Simulation summary

Task: estimate the r²SCAN with spin–orbit coupling result for SrSe2F10 (space group C2/c, no. 15).
Answer: hole-band spin splitting 0.00 meV, linear-in-k valence-band spin-splitting parameter 0.00 eV Å, conduction band spin-splitting energy 0.00 meV and conduction-band spin-splitting coefficient α 0.00 eV Å

Q: What does r²SCAN with spin–orbit coupling give for RaPa2N4 (space group Fd-3m, no. 227)?
A: The hole-band spin splitting is 0.00 meV, the linear-in-k valence-band spin-splitting parameter is 0.00 eV Å, the conduction band spin-splitting energy is 0.00 meV and the conduction-band spin-splitting coefficient α is 0.00 eV Å.

Q: What does r²SCAN with spin–orbit coupling give for Rb4Br3Cl (space group Pm-3m, no. 221)?
A: The hole-band spin splitting is 0.00 meV, the linear-in-k valence-band spin-splitting parameter is 0.00 eV Å, the conduction band spin-splitting energy is 0.00 meV and the conduction-band spin-splitting coefficient α is 0.00 eV Å.

Q: What does r²SCAN with spin–orbit coupling give for (SCl3)(AsF6) (space group P2_12_12_1, no. 19)?
A: The hole-band spin splitting is 1 meV and the conduction band spin-splitting energy is 0.00 meV.

Q: What does r²SCAN with spin–orbit coupling give for Cd2P2O7·2H2O (space group P-1, no. 2)?
A: The hole-band spin splitting is 0.00 meV, the linear-in-k valence-band spin-splitting parameter is 0.00 eV Å, the conduction band spin-splitting energy is 0.00 meV and the conduction-band spin-splitting coefficient α is 0.00 eV Å.

Task: estimate the r²SCAN with spin–orbit coupling result for RbNa2YCl6 (space group R3).
Answer: hole-band spin splitting 16 meV and conduction band spin-splitting energy 27 meV

Q: What does r²SCAN with spin–orbit coupling give for Bi3Zn2Ta3O14 (space group R-3m, no. 166)?
A: The hole-band spin splitting is 0.00 meV, the linear-in-k valence-band spin-splitting parameter is 0.00 eV Å, the conduction band spin-splitting energy is 0.00 meV and the conduction-band spin-splitting coefficient α is 0.00 eV Å.

Task: estimate the r²SCAN with spin–orbit coupling result for Rb2(HTe)(SeH) (space group Pm, no. 6).
Answer: hole-band spin splitting 0.00 meV, conduction band spin-splitting energy 6 meV and conduction-band spin-splitting coefficient α 0.22 eV Å

Task: estimate the r²SCAN with spin–orbit coupling result for CaAl4S7 (space group Pmn21).
Answer: hole-band spin splitting 3 meV and conduction band spin-splitting energy 0.00 meV

Task: estimate the r²SCAN with spin–orbit coupling result for Tl2Ti2O7 (space group C2/m, no. 12).
Answer: hole-band spin splitting 0.00 meV, linear-in-k valence-band spin-splitting parameter 0.00 eV Å, conduction band spin-splitting energy 0.00 meV and conduction-band spin-splitting coefficient α 0.00 eV Å

Q: What does r²SCAN with spin–orbit coupling give for Ca2MgAl2Si3O12 (space group P-1, no. 2)?
A: The hole-band spin splitting is 0.00 meV, the linear-in-k valence-band spin-splitting parameter is 0.00 eV Å, the conduction band spin-splitting energy is 0.00 meV and the conduction-band spin-splitting coefficient α is 0.00 eV Å.

Task: estimate the r²SCAN with spin–orbit coupling result for melilite-type Y2Be2GeO7.
Answer: hole-band spin splitting 0.00 meV and conduction band spin-splitting energy 0.00 meV

Q: What does r²SCAN with spin–orbit coupling give for SrSc2Se4 (space group Pnma)?
A: The hole-band spin splitting is 0.00 meV, the linear-in-k valence-band spin-splitting parameter is 0.00 eV Å, the conduction band spin-splitting energy is 0.00 meV and the conduction-band spin-splitting coefficient α is 0.00 eV Å.

Task: estimate the r²SCAN with spin–orbit coupling result for Mg8B5N10I (space group Imma, no. 74).
Answer: hole-band spin splitting 0.00 meV, linear-in-k valence-band spin-splitting parameter 0.00 eV Å, conduction band spin-splitting energy 0.00 meV and conduction-band spin-splitting coefficient α 0.00 eV Å

Q: What does r²SCAN with spin–orbit coupling give for C7H6Cl4N2O2 (space group Cc, no. 9)?
A: The hole-band spin splitting is 0.00 meV and the conduction band spin-splitting energy is 0.00 meV.

Task: estimate the r²SCAN with spin–orbit coupling result for (H3O)SO3Cl (space group Pnma, no. 62).
Answer: hole-band spin splitting 0.00 meV, linear-in-k valence-band spin-splitting parameter 0.00 eV Å, conduction band spin-splitting energy 0.00 meV and conduction-band spin-splitting coefficient α 0.00 eV Å

Q: What does r²SCAN with spin–orbit coupling give for magnesiotaaffeite-2N'2S (Mg3BeAl8O16)?
A: The hole-band spin splitting is 0.00 meV and the conduction band spin-splitting energy is 0.00 meV.

Task: estimate the r²SCAN with spin–orbit coupling result for RbLiZnTe2 (space group I-4m2, no. 119).
Answer: hole-band spin splitting 0.00 meV, linear-in-k valence-band spin-splitting parameter 0.06 eV Å, conduction band spin-splitting energy 0.00 meV and conduction-band spin-splitting coefficient α 0.21 eV Å

Task: estimate the r²SCAN with spin–orbit coupling result for Cs5LiAs2 (space group P6_3/mmc, no. 194).
Answer: hole-band spin splitting 0.00 meV, linear-in-k valence-band spin-splitting parameter 0.00 eV Å, conduction band spin-splitting energy 0.00 meV and conduction-band spin-splitting coefficient α 0.00 eV Å

Task: estimate the r²SCAN with spin–orbit coupling result for potassium gold(III) chloride (space group P2_1/c, no. 14).
Answer: hole-band spin splitting 0.00 meV, linear-in-k valence-band spin-splitting parameter 0.00 eV Å, conduction band spin-splitting energy 0.00 meV and conduction-band spin-splitting coefficient α 0.00 eV Å

Task: estimate the r²SCAN with spin–orbit coupling result for KSc(C2O4)2·2H2O (space group P6222).
Answer: hole-band spin splitting 0.00 meV and conduction band spin-splitting energy 0.00 meV

Q: What does r²SCAN with spin–orbit coupling give for C21H18Si (space group P-1)?
A: The hole-band spin splitting is 0.00 meV, the linear-in-k valence-band spin-splitting parameter is 0.00 eV Å, the conduction band spin-splitting energy is 0.00 meV and the conduction-band spin-splitting coefficient α is 0.00 eV Å.

Task: estimate the r²SCAN with spin–orbit coupling result for Bi3B5O12 (space group Pnma, no. 62).
Answer: hole-band spin splitting 0.00 meV, linear-in-k valence-band spin-splitting parameter 0.00 eV Å, conduction band spin-splitting energy 0.00 meV and conduction-band spin-splitting coefficient α 0.00 eV Å

Q: What does r²SCAN with spin–orbit coupling give for NaH3As2O7 (space group C2/m)?
A: The hole-band spin splitting is 0.00 meV, the linear-in-k valence-band spin-splitting parameter is 0.00 eV Å, the conduction band spin-splitting energy is 0.00 meV and the conduction-band spin-splitting coefficient α is 0.00 eV Å.